Simulation summary

HSE06 + SOC gives hole-type charge carriers in ordered GeSe₀.₂₅S₀.₇₅ (space group Pm) a (S²σ/τ)_max at T = 300 K subject to abs(S) ≥ 100 μV/K of 14 ×10¹⁰ W/(m K² s).
r2SCAN predicts that Na₂CuScF₇ (space group Pnma) (remark: without LO-TO splitting) has a highest-frequency Γ mode without LO–TO splitting of 582 cm-1.
r2SCAN+rVV10 with HSE06 band edges gives the C_As defect in ordered Ca₃BiAs₀.₅P₀.₅ (space group P2₁/c) a spectral width of the emission at T = 300 K (e⁻ capture, initial q = 0) of 0.31 eV.
r2SCAN gives Ba3MoO6 (space group R-3) (at 300 K) a cubic anharmonic force as a percentage of the harmonic force at classical thermal displacements of 17, a % of heat-carrying phonon scattering from 4ph processes of 5 and a coherence contribution to lattice thermal conductivity in percent of 12.
r2SCAN+rVV10 gives TlTaO₃ (space group P3̄1c) a distance to the convex hull of 39 meV/atom, a cohesive energy E_c of 6.32 eV per atom, a crystallographic density D_x of 8.55 g/cm3 and a ΔE_f with SOC of -2.439 eV per atom.
r2SCAN predicts that NbFeNiRu (space group Pmmm) has a first-neighbor distance r(Fe–Ni) of 2.61 Å and a first-neighbor distance r(Nb–Ru) of 2.61 Å.
r2SCAN gives TiCu₂P (space group I4₁/amd) a SC transition temperature (mu star = 0.10) of 1.8 K and a SC transition temperature (mu star = 0.16) of 0.41 K.
r2SCAN + SOC predicts that n-type carriers in beta-ZnMoO₄ has a thermopower at 600 K for a doping level of 1e+18 cm⁻³ of -632 μV K⁻¹, a thermopower at 600 K for a doping level of 1e+19 cm⁻³ of -434 μV K⁻¹, a thermopower at 600 K for a doping level of 1e+20 cm⁻³ of -243 μV K⁻¹ and a thermopower at 600 K for a doping level of 1e+21 cm⁻³ of -96 μV K⁻¹.
r2SCAN+rVV10 with HSE06 band edges predicts that the Pb₂ZrTiO₆(110) [perovskite (100)]/MgS(100) interface has a band offset VBM(film) − VBM(substrate) of -0.77 eV.
r2SCAN predicts that Ag₂ScInS₄ (space group I4̄) (at 300 K) has an a-axis phonon thermal conductivity κ_ph of 0.62 W m-1 K-1, a lattice thermal conductivity along the b axis of 0.62 W m-1 K-1 and a lattice thermal conductivity along the c axis of 0.54 W m-1 K-1.
r2SCAN+rVV10 predicts that Nb3SBr7 (space group P3m1) (at 300 K) has a lattice thermal conductivity of 4.2 W m-1 K-1, a lattice thermal conductivity κ_l in the absence of isotopic disorder of 4.2 W m-1 K-1, a lattice thermal conductivity at a crystallite size of 100 nm of 2.6 W m-1 K-1, a phononic thermal diffusivity of 2.7 mm²/s, a constant-volume heat capacity of 1.54 MJ/(m³ K) and a heat-capacity-weighted mean anharmonic linewidth relative to frequency (%) of 0.84.
r2SCAN+rVV10 predicts that P-31m BaSb2O6(10-12) on Fm-3m NaCl(100) has a work of interfacial separation of 0.523 J/m², a smallest cross-interface atomic separation of 2.25 Å and an interfacial dipole of 0.533 eV.
OFR2 predicts that CdLa3O (space group Pm-3m) (-1% uniaxial strain along [110]) (remark: doubtful) has a DOS within ~0.2 eV of E_F of 0.651 states/eV per atom.
HSE06 + SOC gives Bi₂Ge₃S₆ (space group C2/m) a σ/τ (undoped, best-conducting axis, 300 K) of 0.00064 ×10¹⁸ per Ω m s, a σ/τ (undoped, best-conducting axis, 600 K) of 0.086 ×10¹⁸ per Ω m s, a σ/τ (undoped, best-conducting axis, 900 K) of 0.57 ×10¹⁸ per Ω m s, a second-largest principal value of intrinsic σ/τ at 300 K of 0.00056 ×10¹⁸ per Ω m s, a second-largest principal value of intrinsic σ/τ at 600 K of 0.059 ×10¹⁸ per Ω m s and a second-largest principal value of intrinsic σ/τ at 900 K of 0.35 ×10¹⁸ per Ω m s.
r2SCAN+rVV10 predicts that Ca4Te3Se (space group Cmmm) has a C44 of 22.8 GPa, a C55 of 42.8 GPa and a C66 of 22.6 GPa.
r2SCAN predicts that Re2FeSi (space group Imm2) has a bulk modulus of 288 GPa.
r2SCAN gives TaV₂Mn₃ (space group P4/mmm) a number of electrons in occupied 5d states per Ta atom of 4.2, an occupied Ta 5d band center relative to the Fermi level of -2.20 eV, a number of electrons in occupied 3d states per V atom of 3.9, an occupied V 3d band center relative to the Fermi level of -1.94 eV, a number of electrons in occupied 3d states per Mn atom of 5.8 and an occupied Mn 3d band center relative to the Fermi level of -2.44 eV.
r2SCAN+rVV10 predicts that C30H28CuN8O6S2 (space group P-1) has a distance to the convex hull of 301 meV/atom, a cohesive energy E_c of 4.93 eV per atom and a crystallographic density D_x of 1.59 g/cm3.
rVV10 predicts that C2H4N2S2 (space group P21/c) (at 4 GPa) (remark: without LO-TO splitting) has a highest-frequency Γ mode without LO–TO splitting of 3046 cm-1.
r2SCAN predicts that MgInSn₃ (space group Ama2) has a number of electrons in occupied 5s states per In atom of 1.2, an occupied In 5s band center relative to the Fermi level of -5.41 eV, a number of electrons in occupied 5p states per In atom of 2.0, an occupied In 5p band center relative to the Fermi level of -3.16 eV, a number of electrons in occupied 5s states per Sn atom of 1.5 and an occupied Sn 5s band center relative to the Fermi level of -6.96 eV.
r2SCAN+D4 gives Li3AgAl4O8 (space group R-3m) a reciprocal of the direction-averaged inverse hole effective mass of 1.543 m0.
r2SCAN gives monoclinic LaPt₂Ge₂ (space group P2₁/c) a C11 of 189 GPa, a C12 of 110 GPa, a C13 of 105 GPa, a C22 of 208 GPa, a C23 of 86.0 GPa and a C33 of 222 GPa.
r2SCAN with HSE06 band edges gives a CoSn₂/AlGaN₂(0001̄) Schottky junction (remark: this method failed its lab check) a Schottky barrier Φ_n of 2.54 eV and a Schottky barrier Φ_p of 1.65 eV.
r2SCAN+U+rVV10 predicts that Na2NiBr4 (space group Cmmm) has an electron effective mass along [001] of 1.7 m0 and an effective electron mass in the a direction of 9.1 m0.